MgHgPb$_{2}$S$_{2}$Se$_{2}$ (P2/m); r²SCAN; unit cell volume (8 atoms) 197.0 Å³; volume per atom 24.62 Å³
W2CuAl5 (P-4m2); r²SCAN; volume of the conventional unit cell (8 atoms) 115.2 Å³